## Ga$_6$Ag$_5$Mg (space group C2/m), (010)-oriented surface, 8.8 Å thick film
DFT-PBEsol results
remark: doubtful
density of states within about 0.2 eV of the Fermi level: 0.354 states/eV per atom

## ordered CrSe$_{1.5}$S$_{0.5}$ (space group P3m1)
r²SCAN+rVV10 results
energy above hull: 182 meV/atom
cohesive energy: 3.69 eV/atom
density: 5.30 g/cm³

## HoInTe2 (space group R-3m)
r²SCAN+rVV10 results
states at the Fermi level: 0.018 per eV per atom

## ordered Hf$_{0.5}$Zr$_{0.5}$S$_3$ (space group Pm)
r²SCAN + SOC results
undoped Seebeck coefficient (best conducting, 900 K): -264 μV/K
undoped Seebeck coefficient (second, 900 K): -462 μV/K
undoped Seebeck coefficient (third, 900 K): 766 μV/K